## ordered InSb$_{0.25}$As$_{0.75}$ in P$\bar{4}$3m, No. 215
r2SCAN+rVV10 results
lattice vibrational free energy at 50 K: 24 meV/atom
lattice vibrational free energy at 100 K: 18 meV/atom
lattice vibrational free energy at 200 K: -7 meV/atom
lattice vibrational free energy at 298 K: -43 meV/atom
lattice vibrational free energy at 600 K: -197 meV/atom
lattice vibrational free energy at 1000 K: -461 meV/atom

## alpha-chromium phosphate
r2SCAN+U results
lattice vibrational free energy at 50 K: 97 meV/atom
lattice vibrational free energy at 100 K: 96 meV/atom
lattice vibrational free energy at 200 K: 91 meV/atom
lattice vibrational free energy at 298 K: 81 meV/atom
lattice vibrational free energy at 600 K: 18 meV/atom
lattice vibrational free energy at 1000 K: -115 meV/atom

## Cs$_2$Sb$_3$O(PO$_4$)$_3$ in P$\bar{1}$, No. 2
r2SCAN meta-GGA results
lattice vibrational free energy at 50 K: 76 meV/atom
lattice vibrational free energy at 100 K: 73 meV/atom
lattice vibrational free energy at 200 K: 59 meV/atom
lattice vibrational free energy at 298 K: 38 meV/atom
lattice vibrational free energy at 600 K: -59 meV/atom
lattice vibrational free energy at 1000 K: -242 meV/atom